First-principles data

With r2SCAN+rVV10 shifted to the HSE06 gap, we obtain for KNaWS$_4$ in P2$_1$/m a RI at 589 nm (5° from the c axis) of 2.44, a refractive index at 589 nm for light polarized almost perpendicular to the bc plane of 2.46 and a refractive index along the b axis at 589 nm of 2.51. Calculations on BaGeSe$_2$ in Pmc2$_1$ with r2SCAN+rVV10 shifted to the HSE06 gap yield a refractive index n$_a$ at 589 nm of 3.56, a refractive index along the b axis at 589 nm of 2.74 and a refractive index along the c axis at 589 nm of 2.93. With r2SCAN shifted to the HSE06 gap, we obtain for CsRhH4 in C2/c a refractive index at 589 nm normal to the bc plane of 1.87, a refractive index along the b axis at 589 nm of 1.88 and a refractive index along the c axis at 589 nm of 2.97. Calculations on C$_{21}$H$_{21}$ClSn in R3 with r2SCAN+rVV10 shifted to the HSE06 gap yield a RI at 589 nm (polarization ⊥ c) of 1.85 and a refractive index along the c axis at 589 nm of 1.84. With r2SCAN+U shifted to the HSE06 gap, we obtain for SrWF$_6$ in R-3 a RI at 589 nm (polarization ⊥ c) of 1.50 and a refractive index along the c axis at 589 nm of 1.53. Calculations on BeAlH$_5$ in P2$_1$ with r2SCAN shifted to the HSE06 gap yield a RI at 589 nm (16° from the c axis) of 1.82, a refractive index n at 13° from [100] (λ = 589 nm) of 1.84 and a refractive index along the b axis at 589 nm of 1.87. With r2SCAN shifted to the HSE06 gap, we obtain for CsCuZnF$_6$ in P312 a RI at 589 nm (polarization ⊥ c) of 1.57 and a refractive index along the c axis at 589 nm of 1.53. Calculations on Ba$_2$ThO$_4$ in Pbam with r2SCAN shifted to the HSE06 gap yield a refractive index n$_a$ at 589 nm of 1.96, a refractive index along the b axis at 589 nm of 1.95 and a refractive index along the c axis at 589 nm of 1.99.